## FeNi<sub>5</sub>Zn<sub>4</sub> in P4/mmm
r2SCAN meta-GGA results
interband ε2 (0.5 eV): 65
interband ε2 (0.75 eV): 45
interband ε2 (1 eV): 28
interband ε2 (1.25 eV): 24
interband ε2 (1.5 eV): 23
interband ε2 (2 eV): 15

## RbCdVCl<sub>6</sub> in C2
r2SCAN with spin–orbit coupling results
orbital moments (spins along b, V): -0.035 μB